Computed values

formula & space group & case & functional & remark & result \\
\hline
cubic FeCo₃N & No. 221 & +2.4% uniaxial strain along [110], other dimensions held & DFT-LDA & - & computed band gap 0.00 eV \\
trigonal Cs₃RbMo₂S₈ & No. 164 & - & r²SCAN+rVV10 shifted to the HSE06 gap & - & refractive index at 589 nm (across c) 2.43; refractive index at 589 nm (along c) 2.47 \\
monoclinic La₂GaAlO₆ & No. 12 & at 300 K & r2SCAN meta-GGA & - & median free path (heat carriers) 9.9 nm; median speed (heat carriers) 3.2 km/s; median lifetime (heat carriers) 3.8 ps \\
monoclinic NaDyNiWO₆ & No. 4 & - & r²SCAN+U & - & vibrational free energy (50 K) 64 meV/atom; vibrational free energy (100 K) 63 meV/atom; vibrational free energy (200 K) 53 meV/atom; vibrational free energy (298 K) 36 meV/atom; vibrational free energy (600 K) -53 meV/atom; vibrational free energy (1000 K) -227 meV/atom \\
tetragonal BeAl₂SiN₄ & No. 121 & - & r2SCAN meta-GGA & - & volume 9.4 Å³/atom \\
HfNbAs & Pnma & - & r2SCAN meta-GGA & - & states at the Fermi level per eV per atom of its element (Hf 5d) 0.60; states at the Fermi level per eV per atom of its element (Nb 4d) 0.63; states at the Fermi level per eV per atom of its element (As 4s) 0.016; states at the Fermi level per eV per atom of its element (As 4p) 0.087 \\
orthorhombic LiBH₄ & - & conduction electrons & r²SCAN + spin-orbit coupling & - & Seebeck coefficient at 300 K (doping 1e+18 per cm³) -664 μV/K; Seebeck coefficient at 300 K (doping 1e+19 per cm³) -467 μV/K; Seebeck coefficient at 300 K (doping 1e+20 per cm³) -283 μV/K; Seebeck coefficient at 300 K (doping 1e+21 per cm³) -130 μV/K \\
monoclinic Li₂ZnSiS₂Te₂ & No. 5 & - & PET-OMat-S (machine-learned potential) & - & energy of formation -0.75 eV/atom \\
tetragonal Ba₄Zr₃O₁₀ & No. 139 & K substituting for Ba, site 4e at 0 0 0.3 & r²SCAN with HSE06 band edges & - & emission width at 300 K (electron capture at charge 0) 0.64 eV \\
C22H18Cl2N2Pd & P-1 & at 4 GPa & HSE06+D3(BJ) & - & computed band gap 3.58 eV \\
tetragonal KNa₂IrO₄ & No. 82 & - & r²SCAN shifted to the HSE06 gap & - & refractive index at long wavelengths 2.10; electronic permittivity 4.43; refractive index at 589 nm 2.14; birefringence at long wavelengths 0.611; birefringence at 589 nm 0.715; onset of direct absorption at 1 per μm 1.49 eV \\
monoclinic Ti₈OsCu₂Te & No. 13 & - & HSE06+D3 & - & energy of formation -0.34 eV/atom \\
tetragonal KCdAs & No. 129 & - & r²SCAN+rVV10 & - & mean Bader basin volume (K) 22.7 Å³; mean Bader basin volume (Cd) 20.8 Å³; mean Bader basin volume (As) 37.3 Å³ \\
orthorhombic Hf₂Pd₃In & No. 65 & - & r2SCAN meta-GGA & - & field gradient Vzz (Hf) 4.81 ×10²¹ V/m²; field gradient's asymmetry (Hf) 0.80; quadrupole coupling size (Hf) 392 MHz; highest NQR line (Hf) 78.4 MHz; field gradient Vzz (In) 12.0 ×10²¹ V/m²; field gradient's asymmetry (In) 0.69 \\
monoclinic Y₄PbGe₇ & No. 8 & - & optB88-vdW & doubtful & density of states within about 0.4 eV of the Fermi level 0.444 states/eV per atom \\
rhombohedral SrCdSn₂O₆ & No. 146 & - & PBEsol+D3(BJ) & - & mean electronic relative permittivity 4.388; long-wavelength refractive index (mean over directions) 2.095; birefringence (extraordinary less ordinary index) -0.053 \\